Crystal, Symmetry, Method, Result
Hf2La2O7 pyrochlore, -, Boltzmann equation in r2SCAN, "ratio of coherence conductivity κc to total lattice thermal conductivity κL at 300 K (BTE with the r2SCAN functional) 21.00 %; κph anisotropy ratio (max/min, 300 K, r2SCAN-BTE) 1.00; smallest eigenvalue of the κL tensor at 300 K (r2SCAN-BTE) 2.75 W/(m·K); mean relative phonon linewidth at 300 K (BTE, r2SCAN) 4.10 %; average κL (r2SCAN, 300 K) 2.8 W/(m·K)"
CrW4V3, P4/mmm, DFT-r2SCAN, occupation n_3d per V atom 3.9; normalized first moment of the occupied V 3d projected density of states about EF -1.69 eV; occupation n_5d per W atom 5.0; normalized first moment of the occupied W 5d projected density of states about EF -2.38 eV; occupation n_3d per Cr atom 5.2; normalized first moment of the occupied Cr 3d projected density of states about EF -2.02 eV